Simulation summary

Lu2Ga2SiGe3O14 [C2/m] / PBEsol / mean electronic relative permittivity 4.607 / long-wavelength refractive index (mean over directions) 2.146
cubic YbNi₂ [Fd3̄m] / r²SCAN / states at Fermi level with spin-orbit coupling 2.73 per eV per atom